Calculated properties

According to DFT-HSE06, Li4Sc3GaS8 (space group R-3m, no. 166) has a calculated band gap of 1.67 eV. At the DFT-r2SCAN level, CsPaAs2 (space group P63/mmc, no. 194) shows a mean atomic volume of 33.4 A^3/atom. According to DFT-r2SCAN, SrAuSn (space group C2/m) has a spectral position of the reflectivity minimum of 740 nm and a reflectance at the dip minimum of 49 %. According to DFT-r2SCAN, calcium peroxide (CaO2) (space group Immm, no. 71) has a max. phonon frequency of 903 1/cm, an arithmetic mean of the phonon frequencies of 329 1/cm, a θ_D (from mean phonon frequency) of 631 K, a largest phonon band gap of 381 1/cm, a zero-point vibrational energy (ZPVE) of 61.1 meV per atom and a specific heat at constant volume at 298 K of 0.835 J/g·K. According to r²SCAN+rVV10, bismuth(III) selenide (Bi2Se3) (space group P-3m1, no. 164) has a minimum bismuth–selenium bond distance d_min of 2.85 Å. According to DFT-r2SCAN, neutral Mn_P in MnMoP2 (space group P63/mmc, no. 194) (32-atom simulation cell, with respect to the elemental phases) (remark: doubtful: this method may have relaxed the cell to another structure than the given one) has an E_form of 2.90 eV. At the DFT-HSE06 level, BaCaZnBi2 (space group Cmc21, no. 36) shows a calculated E_g (direct) of 0.49 eV and a calculated band gap in the presence of spin-orbit coupling of 0.00 eV. At the DFT-r2SCAN level, Pt3AuB (space group C2/m, no. 12) shows a Pt 5d partial density of states at the Fermi level per eV per Pt atom of 0.29, an Au 5d partial density of states at the Fermi level per eV per Au atom of 0.12 and a B 2p partial density of states at the Fermi level per eV per B atom of 0.15.